Computed values

Within r2SCAN+U, MoCeBO6 (space group P21/c) is found to have a conventional cell volume (Z = 4) of 457.6 Å³.

the indium gallium selenide In3GaSe3 (space group Pnnm) was studied in r2SCAN+rVV10, where its unit cell volume equals 743.7 Å³, its number of formula units Z equals 4 and its volume per atom equals 26.56 Å³.

Within r2SCAN+rVV10, the zinc scandium selenide ZnSc2Se4 (space group Fd-3m) is found to have a unit cell volume of 1315 Å³, a number of formula units Z of 8 and a volume per atom of 23.48 Å³.

CoRuNi3Si10 (space group Imm2) was studied in DFT (PBEsol), where its unit cell volume equals 395.4 Å³ and its number of atoms in the cell equals 30.

Ni3BBrO8 (space group R-3m) was studied in r2SCAN+U, where its unit cell volume (hexagonal axes) equals 456.3 Å³, its number of atoms in the cell equals 39 and its volume per atom equals 11.70 Å³.

Within DFT (PBE), beta-PbO2 (space group P42/mnm) is found to have a cell volume V of 88.99 Å³ and a number of atoms in the cell of 6.

Ta3PtN (space group Pm-3m) was studied in rVV10, where its cell volume V (Z = 1) equals 77.18 Å³.

Ba3NBi (space group Pm-3m) was studied in DFT (PBEsol), where its unit cell volume equals 167.6 Å³, its number of formula units Z equals 1 and its volume per atom equals 33.52 Å³.

RbGeIBr2 (space group Amm2) was studied in r2SCAN+rVV10, where its unit cell volume (Z = 2) equals 361.9 Å³.

Within mBEEF, KRbH2F4 (space group I422) is found to have a volume of the unit cell of 236.9 Å³, a number of formula units Z of 2 and a volume per atom of 14.81 Å³.

Within DFT (PBE), the tungsten beryllium boride WBeB (space group P63/mmc) is found to have a volume of the conventional unit cell (6 atoms) of 56.04 Å³.

BaSrHf2O6 (space group P4/mmm) was studied in PET-OMat-S (machine-learned potential), where its conventional cell volume (10 atoms) equals 145.0 Å³ and its volume per atom equals 14.50 Å³.

Pt2Cu intermetallic (space group Fd-3m) was studied in HSE06 hybrid DFT, where its conventional cell volume equals 389.2 Å³ and its number of atoms in the cell equals 24.

B20 PtAl (space group P213) was studied in MEAM (force field), where its volume of the unit cell equals 116.0 Å³, its number of atoms in the cell equals 8 and its volume per atom equals 14.50 Å³.

the barium calcium gallium phosphide BaCaGa4P4 (space group P-3m1) was studied in DFT (PBE), where its cell volume V (10 atoms) equals 228.3 Å³.

Au4SnSiBi4 (space group Pm) was studied in DFT (PBEsol), where its unit cell volume equals 251.0 Å³ and its number of formula units Z equals 1.

Within r2SCAN meta-GGA, the chromium thorium sulfide CrThS3 (space group Pnma) is found to have a cell volume (Z = 4) of 416.4 Å³.

the hafnium tungsten titanium silicide HfWTi2Si4 (space group Pmm2) was studied in SevenNet-l3i5 (machine-learned potential), where its unit cell volume (8 atoms) equals 125.9 Å³.

Li17Ag3Sn6 (space group P31m) was studied in r2SCAN meta-GGA, where its cell volume V equals 476.6 Å³, its number of atoms in the cell equals 26 and its volume per atom equals 18.33 Å³.

Within HSE06 hybrid DFT, Hg2Pb3S4Se (space group I-4m2) is found to have a volume of the unit cell of 647.7 Å³, a number of atoms in the cell of 20 and a volume per atom of 32.38 Å³.

Within r2SCAN meta-GGA, the barium manganese tantalum nitride BaMnTaN3 (space group Cc) is found to have a unit cell volume of 394.6 Å³ and a number of formula units Z of 4.

Within AM05, InCd2LiTe2Se2 (space group Fmm2) is found to have a unit cell volume (32 atoms) of 976.6 Å³.

ZnBe3TeS3 (space group R3m) was studied in DFT (PBEsol), where its unit cell volume (hexagonal axes, Z = 3) equals 414.6 Å³.

Within MACE-MPA-0 (machine-learned potential), Y2Hf2Ru3Ir (space group I4mm) is found to have a unit cell volume of 296.6 Å³, a number of atoms in the cell of 16 and a volume per atom of 18.54 Å³.

Within HSE03, B5P2AsSb2 (space group P1) is found to have a volume of the unit cell (Z = 1) of 142.4 Å³.

the ruthenium palladium nickel silicide RuPdNi2Si2 (space group P4mm) was studied in MACE-MPA-0 (machine-learned potential), where its unit-cell volume equals 74.29 Å³ and its number of atoms in the cell equals 6.

TaNb2Mo3 (space group Pmma) was studied in DFT (PBEsol), where its cell volume V equals 195.7 Å³ and its number of atoms in the cell equals 12.

Within r2SCAN+SOC, IrRu3 (space group Cmmm) is found to have a unit-cell volume of 109.6 Å³ and a number of atoms in the cell of 8.

Within DFT-LDA, Zn2InAl2 intermetallic (space group I4/mmm) is found to have a unit cell volume (10 atoms) of 175.4 Å³.

MnFeNiGa (space group Imm2) was studied in r2SCAN+rVV10, where its cell volume V equals 92.49 Å³ and its number of formula units Z equals 2.

Within r2SCAN meta-GGA, TmNiIr intermetallic (space group Imma) is found to have a conventional cell volume (Z = 4) of 190.8 Å³ and a volume per atom of 15.90 Å³.

Within r2SCAN+rVV10, CaGeAs (space group P21/m) is found to have a cell volume V of 145.9 Å³ and a number of formula units Z of 2.